DFT results

compound & symmetry & case & functional & remark & result \\
\hline
ordered Ba₀.₅Sr₀.₅Ga₂O₄ & No. 44 & - & r²SCAN & - & stiffness coefficient c44 41.7 GPa; stiffness coefficient c55 36.6 GPa; stiffness coefficient c66 42.8 GPa \\
ZnS (110)/ScPd₃ interface & - & - & r²SCAN & - & interface energy 0.13 J m-2 \\
rhodium silver boride (Rh₂AgB) & No. 164 & - & r²SCAN & - & average QTAIM atomic volume of Rh 15.1 Å3; average QTAIM atomic volume of Ag 16.9 Å3; average QTAIM atomic volume of B 5.8 Å3 \\
N3S3F3 & R-3 & - & r2SCAN+rVV10 & - & m_h (∥ ab) 6.0 m0; hole effective mass along the c axis 10 m0 \\
Ga7AlTe2Se6 & P3m1 & +2% uniaxial strain along [1-100], other dimensions held & rev-vdW-DF2 & - & direction-averaged hole mass m_h (harmonic mean) 0.150 m0; ΔE vs. the undeformed cell 2.272 meV atom⁻¹; uniaxial stress (tension positive) 1.611 GPa \\
yttrium tantalum oxide (YTaO₄) & No. 36 & - & r²SCAN & - & direction-averaged hole mass m_h (harmonic mean) 2.110 m0 \\
Pt-In-Ga compound Pt₈InGa₂ & No. 12 & - & r²SCAN & - & principal component of the electric field gradient at the indium site -9.99 ×10²¹ V/m²; quadrupole asymmetry parameter for indium 0.02; magnitude of the In quadrupole coupling constant 186 MHz; highest pure quadrupole resonance frequency of indium 31.1 MHz; principal component of the electric field gradient at the gallium site -5.31 ×10²¹ V/m²; quadrupole asymmetry parameter for gallium 0.73 \\
scandium zirconium tin nitride (ScZrSnN) & No. 187 & keeping the ScTiSnN lattice & PBEsol & - & ρ(300 K) 16.5 micro-ohm cm \\
silver mercury indium telluride (Ag₃Hg₂In₃Te₈) & No. 81 & conduction electrons & HSE06+SOC & - & Seebeck coefficient (1e+18 cm⁻³ doping, 300 K) -145 μV/K; Seebeck coefficient (1e+19 cm⁻³ doping, 300 K) -48 μV/K \\
Mn2FeB2 & Cmmm & - & r2SCAN+SOC & - & magnetic anisotropy energy density 0.91 MJ/m³; anisotropy energy E_ani 0.085 meV per magnetic atom; anisotropy field B_a 1.3 T; κ (magnetic hardness) 0.62; upper bound on (BH)_max 592 kJ/m³; spin magnetization 1.72 T \\
magnesium tungsten nitride (Mg₃WN₄) & No. 31 & - & r²SCAN & - & atomic volume 12.8 Å³ per atom \\
Th₂(BO₄)(PO₄) & No. 14 & - & r²SCAN & - & stiffness coefficient c11 194 GPa; stiffness coefficient c12 113 GPa; stiffness coefficient c13 108 GPa; stiffness coefficient c22 273 GPa; stiffness coefficient c23 139 GPa; stiffness coefficient c33 213 GPa \\
Sr₇Zr(BO₃)₆ & No. 148 & Al(Zr) defect & r2SCAN with HSE06 band edges & further charges may be stable & luminescence band width at 300 K for capture of an electron by the defect with charge 0 0.80 eV \\
ordered Si₀.₅Sn₀.₃₇₅Ge₀.₁₂₅ & No. 1 & - & GFN1-xTB (tight binding) & - & atomic volume 25.6 Å³ per atom \\
ordered YGa₀.₅Al₀.₅ & No. 11 & - & r²SCAN & - & magnitude of the Al quadrupole coupling constant 3.96 MHz; highest pure quadrupole resonance frequency of aluminum 1.13 MHz \\
Rb₂GaB₅O₁₀·4H₂O & No. 20 & - & r²SCAN & - & atomic volume 11.5 Å³ per atom \\
barium copper gallium germanide (Ba₂Cu₄GaGe₃) & No. 115 & - & r²SCAN & - & Ba 5d PDOS at E_F (states/eV/Ba atom) 0.54; Cu 3d PDOS at E_F (states/eV/Cu atom) 0.16; Ga 4s PDOS at E_F (states/eV/Ga atom) 0.084; Ga 4p PDOS at E_F (states/eV/Ga atom) 0.59; Ge 4s PDOS at E_F (states/eV/Ge atom) 0.041; Ge 4p PDOS at E_F (states/eV/Ge atom) 0.63 \\
monoclinic ZrO₂ & - & (Nb(Zr)–Ga(Zr)) defect complex & HSE06 & - & pair binding energy for Fermi level in the middle of the gap (energy released on pairing) 0.39 eV; pair binding energy for neutral pair from neutral constituents (energy released on pairing) 3.39 eV \\
silver zinc indium telluride (AgZn₂InTe₄) & No. 121 & - & r2SCAN and r2SCAN+rVV10 & - & maximum Pockels coefficient r_max 6.13 pm/V; largest product of the cubed refractive index and the Pockels coefficient 157 pm/V; highest n³r normalized by the relative permittivity in the field direction 14.0 pm/V \\
yttrium manganese boride (Y₂MnB₆) & No. 55 & - & r²SCAN & - & magnetic moment 0.00 μB/atom \\
CaPd2In2 & P21/m & - & r²SCAN & - & imaginary part of the dielectric constant due to interband transitions at 3 eV 9.4; imaginary part of the dielectric constant due to interband transitions at 5 eV 4.8 \\
yttrium gallium selenide (Y₂Ga₂Se) & No. 166 & - & r²SCAN & - & E_f -1.34 eV atom⁻¹ \\
Ta6C5 & C2/m & +2% biaxial strain in the (001) plane & SevenNet-l3i5 (machine-learned potential) & - & frequency of the lowest Γ-point optical mode (negative values denote imaginary frequencies) 86.43 1/cm \\
Ba2DyUO6 & I4/m & - & r2SCAN+U shifted to the HSE06 gap & - & static refractive index n(0) 1.98; electronic contribution to the dielectric constant 3.94; optical constant n at 589 nm 2.02; birefringence Δn at long wavelengths 0.024; birefringence Δn at 589 nm 0.025; V-number 38 \\
cubic InSb (110)/orthorhombic BiInO₃ (100) junction & - & - & r2SCAN+rVV10 & - & interfacial work of separation 0.72 J m-2; minimum distance across the interface d_min 2.00 Å; potential step due to the interface dipole -0.09 eV \\
MgV₆O₅F₁₉ & No. 1 & - & r2SCAN+U+rVV10 & - & stiffness coefficient c11 83.3 GPa; stiffness coefficient c12 20.8 GPa; stiffness coefficient c13 26.7 GPa; stiffness coefficient c22 91.7 GPa; stiffness coefficient c23 28.4 GPa; stiffness coefficient c33 33.9 GPa \\
Rb2Au2SeS & Amm2 & - & r2SCAN+rVV10 shifted to the HSE06 gap & - & n_a(589 nm) 2.50; refractive index along the b axis at 589 nm 2.04; c-axis refractive index at 589 nm 2.36 \\
LiCuI2 & I-42d & - & r2SCAN+rVV10 shifted to the HSE06 gap & - & static refractive index n(0) 2.02; electronic contribution to the dielectric constant 4.07; optical constant n at 589 nm 2.08; birefringence Δn at long wavelengths 0.010; birefringence Δn at 589 nm 0.012; V-number 22 \\
CuV3(PO4)6 & R3 & - & r²SCAN & - & band gap pressure coefficient 25.0 meV/GPa; calculated derivative of the band gap with respect to ln V -1.63 eV; calculated volume deformation potential of the minimum direct band gap -1.58 eV; d(log moment)/d(log volume) 0.12; hydrostatic bulk modulus 65.0 GPa \\
Fe₅GeB₂ & No. 140 & - & r²SCAN & - & volume magnetization μ_0M 1.65 T; spin polarization ratio at the Fermi level -44 % \\
indium magnesium fluoride (InMgF₃) & No. 221 & - & LDA & - & calculated bandgap energy 2.62 eV \\
AgNiSbS₃ & No. 19 & V(Sb) defect & r2SCAN with HSE06 band edges & - & ZPL energy for hole capture by the -2 charge state 1.47 eV; E_rel (h⁺ capture at q = -2) 0.43 eV; average phonon energy ⟨ħω⟩ for hole trapping at a defect of charge -2 18 meV; lower-bound Huang-Rhys factor for capture of a hole by the defect with charge -2 24.4; classical barrier ΔE_b for non-radiative hole capture in the -2 charge state 0.62 eV; PL band maximum ħω_max for radiative capture of a VBM hole in charge state -2 1.04 eV \\